First-principles data

Calculations on Mg2TeSe [R-3m, #166] with PET-OMAD-S (machine-learned potential) yield a conventional cell volume (hexagonal axes) of 274.9 Å³ and a number of atoms in the cell of 12.

Calculations on W2TcSbSe5 [Cm, #8] with optB86b-vdW yield a volume of the conventional unit cell (Z = 2) of 380.2 Å³.

Calculations on Ti8Si5Ge3 [Pm, #6] with MACE-MPA-0 (machine-learned potential) yield a unit cell volume (16 atoms) of 245.5 Å³.

With DFT-PBEsol, we obtain for GeSi2 [I-4m2, #119] a cell volume V of 251.9 Å³, a number of atoms in the cell of 12 and a volume per atom of 20.99 Å³.